Calculated properties

Compound; Symmetry; System; measured; Functional; Remark; Result
orthorhombic NaPdZn; Amm2; -; -; r2SCAN; -; volume 22 Å³ per atom
monoclinic CuMgInTe3; Cm; Sn_In defect, at the defect's most favorable μ limit; -; r2SCAN+rVV10 with HSE06 band edges; -; formation energy with Fermi level in mid gap 0.67 eV
Ca3P2; P-3m1; -; -; HSE06; -; "calculated least direct gap 2.63 eV; calculated band gap with spin-orbit coupling 1.95 eV"
2H-NbSe2; -; -; density = 6.3 g/cm³, bulk modulus = 41 GPa; r2SCAN+rVV10; -; "shear modulus 27.1 GPa; Young's modulus 67.7 GPa; Poisson ratio 0.25; density 6.22 g/cm³; hydrostatic bulk modulus 34.4 GPa; universal anisotropy index 3.5"
orthorhombic ordered CdSe0.25S0.75; Pmn2_1; S_Cd defect, Wyck. 2a, frac. coords. 0 0.82 0.48; -; r2SCAN+rVV10 with HSE06 band edges; -; "transition level above valence band (+2/+1) 0.23 eV; transition level below conduction band (+2/+1) 1.81 eV; transition level above valence band (+1/0) 0.54 eV; transition level below conduction band (+1/0) 1.50 eV; transition level above valence band (0/-1) 1.57 eV; transition level below conduction band (0/-1) 0.47 eV"
orthorhombic Zr3O3N2; Cmcm; F_O defect, 8f site at (0, 0.04, 0.12), most favorable growth conditions for the defect; -; r2SCAN with HSE06 band edges; further charges may be stable; "formation energy with Fermi level at valence band top (charge +1) -2.34 eV; formation energy with Fermi level at valence band top (charge -1) 5.58 eV"
tetragonal CaPd2InGa; P4/nmm; -; -; r2SCAN; -; "plasma frequency 5.28 eV; rms Fermi velocity 6.94 ×10⁵ m/s; resistivity times mean free path 13.0 ×10⁻¹⁶ Ω m²; lowest plasma frequency 4.79 eV; highest plasma frequency 5.51 eV; resistivity times mean free path along best axis 11.5 ×10⁻¹⁶ Ω m²"
Nb4NiGa; P4/mcc; -; -; r2SCAN; -; volume 16 Å³ per atom
tetragonal V4Al3; I4/mmm; -; -; PET-OMat-S (machine-learned potential); -; lowest optical phonon at the zone centre (negative if imaginary) 132.7 cm⁻¹
tetragonal ordered Rb0.25Na0.75Li3SiO4; I4/m; at T = 600 K; -; r2SCAN; -; "frequency below which heat is carried (50%) 54 cm-1; frequency below which heat is carried (90%) 221 cm-1"
(100) monoclinic LiMgCl2Br surface; P2_1/m; d_slab = 12.5 Å; -; PET-OMat-S (machine-learned potential); -; surface energy 0.2 J/m²
tetragonal Y2Pd3GaSi4; P-4m2; -; -; r2SCAN; -; bulk modulus 131 GPa
tetragonal YRuRhGa2; I-4m2; -; -; r2SCAN; -; bulk modulus 128 GPa
trigonal TiNbAs2; P-3m1; -; -; r2SCAN; -; energy of formation -0.8 eV per atom
Hg2AsCl2; C2/m; -; -; r2SCAN+rVV10; -; "energy above hull 0.0 meV/atom; cohesive energy 2.03 eV/atom; density 7.16 g/cm³; formation energy with spin-orbit coupling -0.600 eV/atom"
trigonal AgTaF6; P-31c; positive charge carriers (holes); -; HSE06 with spin–orbit coupling; The holes are so heavy that they may hop rather than move in bands, which the calculation assumes; "Seebeck coefficient at 900 K (doping 1e+18 per cm³) 871 μV/K; Seebeck coefficient at 900 K (doping 1e+19 per cm³) 673 μV/K; Seebeck coefficient at 900 K (doping 1e+20 per cm³) 474 μV/K; Seebeck coefficient at 900 K (doping 1e+21 per cm³) 274 μV/K"